Within DFT-r2SCAN, TiMnGe (P-62m, No. 189) is found to have a magnetic moment per formula unit of 2.6 μB. Within HSEsol, Zr₈Ir₅Ag₃Sn₆Sb₂ (I-43m, No. 217) is found to have a net moment of 0.00 μB per formula unit. MnNi2Sb (P4/mmm) was studied in DFT-PBEsol (remark: doubtful: it relaxed to a cell whose proportions differ from the given one's by over 8%), where its magnetic moment equals 0.00 μB/formula unit. Within DFT-r2SCAN, Pt₂AgSi (Cmcm, No. 63) is found to have a magnetic moment of 0.00 μB/formula unit. Within r2SCAN+rVV10, AgZn₂BSe₄ (I-42m, No. 121) is found to have a magnetic moment of 0.00 μB per formula unit. Nd₂Zr₃N₃ (P2₁/c, No. 14) was studied in DFT-r2SCAN (remark: 4f moments left out), where its magnetic moment per formula unit equals 0.00 μB. AuMoN (P-3) was studied in DFT-r2SCAN, where its total magnetic moment equals 0.00 μB per formula unit. Within DFT-PBEsol, MnPt2Li (Fm-3m) (remark: not the ground state) is found to have a total spin moment per formula unit of 4.22 μB. Within DFT-r2SCAN, Y12Cu5Ga2 (Imm2) is found to have a total spin moment of 0.00 μB per formula unit. BaCuFeF₇ (Cc, No. 9) was studied in DFT-r2SCAN, where its total magnetic moment equals 0.00 μB/formula unit. Within DFT-r2SCAN, MnInGaAlO₆ (P1, No. 1) is found to have a magnetic moment of 0.00 μB/formula unit. V8MnAl (P4/m) was studied in DFT-r2SCAN, where its net magnetic moment equals 0.00 μB per formula unit.